Computed values

According to r2SCAN meta-GGA, KIr₂Si₂ in I4/mmm has a cell volume V (10 atoms) of 185.2 Å³.